First-principles data

BEEF-vdW run on KAuSe2 (space group P4/mbm) finished: unit-cell volume = 237.4 Å³, number of atoms in the cell = 8
DFT-PBEsol run on AlZn2Pd (space group F-43m, No. 216) finished: unit-cell volume (Z = 4) = 224.3 Å³, volume per atom = 14.02 Å³
DFT-PBEsol run on Hg4Rb3KCs4Te4 (space group P222, No. 16) finished: unit-cell volume (16 atoms) = 639.4 Å³
r2SCAN+rVV10 run on NaLiGa4 (space group Immm) finished: unit-cell volume = 219.8 Å³, number of formula units Z = 2
HSE06+D3 run on GaS (space group C2/m, No. 12) finished: unit-cell volume (24 atoms) = 502.1 Å³, volume per atom = 20.92 Å³
DFT-HSE06 run on Mg3B2N4 (space group P42/nnm, No. 134) finished: unit-cell volume (18 atoms) = 266.6 Å³
DFT (LDA) run on ordered Cs0.5Na2.5As (space group Immm, No. 71) finished: unit-cell volume = 488.8 Å³, number of atoms in the cell = 16
DFT-HSE06 run on SnBaN2 (space group P4/nmm, No. 129) finished: unit-cell volume (Z = 2) = 141.5 Å³
DFT-r2SCAN run on KIrF6 (space group R-3) finished: unit-cell volume (hexagonal axes) = 349.9 Å³, number of formula units Z = 3, volume per atom = 14.58 Å³
DFT-r2SCAN run on CoCrV2 (space group P4/mmm, No. 123) (remark: doubtful) finished: unit-cell volume = 48.38 Å³, number of formula units Z = 1
r2SCAN+rVV10 run on Cd3Zn2TeSe4 (space group Imm2) finished: unit-cell volume = 536.8 Å³, number of formula units Z = 2
AM05 run on Bi3Sn2Hf4Sb3 (space group Fmm2, No. 42) finished: unit-cell volume (Z = 4) = 1163 Å³, volume per atom = 24.22 Å³